Q: What does r2SCAN meta-GGA give for Ga5N2Sb3 (space group Imm2)?
A: The unit cell volume is 377.1 Å³ and the number of formula units Z is 2.

Q: What does r2SCAN meta-GGA give for delta′-Ti2N?
A: The unit cell volume is 150.8 Å³ and the number of formula units Z is 4.

Q: What does r2SCAN meta-GGA give for AgO2 (space group P4_2/mnm)?
A: The unit cell volume is 69.36 Å³ and the number of formula units Z is 2.

Task: estimate the r2SCAN meta-GGA result for CaMg2Ni9 (space group R-3m).
Answer: unit cell volume (hexagonal axes) 469.8 Å³, number of formula units Z 3 and volume per atom 13.05 Å³

Task: estimate the DFT (PBE) result for Ca2BiTaO6 (space group I4/m).
Answer: unit cell volume 289.5 Å³ and number of formula units Z 2

Task: estimate the r²SCAN+rVV10 result for CuGeAsS (space group P3m1).
Answer: unit cell volume 79.36 Å³ and number of formula units Z 1

Task: estimate the r2SCAN meta-GGA result for SmAgUO5 (space group P2_1/c).
Answer: unit cell volume 482.6 Å³ and number of atoms in the cell 32

Q: What does rSCAN give for B2 CoAl (space group Pm-3m)?
A: The unit cell volume (Z = 1) is 22.39 Å³ and the volume per atom is 11.19 Å³.

Q: What does MACE-MPA-0+D3(BJ) (machine-learned potential) give for KBr2 (space group R-3m)?
A: The unit cell volume (hexagonal axes) is 780.9 Å³ and the number of atoms in the cell is 18.

Q: What does rVV10 give for Hf2SnSSe5 (space group P3m1)?
A: The unit cell volume is 232.2 Å³ and the number of formula units Z is 1.

Q: What does SevenNet-0 (machine-learned potential) give for Ag2ZnGeS2Se2 (space group Fmm2)?
A: The unit cell volume (Z = 4) is 766.0 Å³.

Q: What does DFT (PBEsol) give for Sn3Se2Te (space group I4/mmm)?
A: The unit cell volume (Z = 2) is 335.3 Å³ and the volume per atom is 27.94 Å³.

Task: estimate the MACE-MPA-0 (machine-learned potential) result for HfZrSn2O8 (space group C2/m).
Answer: unit cell volume (24 atoms) 308.9 Å³

Q: What does PBEsol+U give for UPS (space group P4/nmm)?
A: The unit cell volume (Z = 2) is 117.3 Å³.

Task: estimate the PET-OMAD-S (machine-learned potential) result for Ta2Mo2C3 (space group C2/m).
Answer: unit cell volume (Z = 2) 163.2 Å³

Task: estimate the DFT-LDA result for V2TaNbS8 (space group C2/m).
Answer: unit cell volume (24 atoms) 405.9 Å³ and volume per atom 16.91 Å³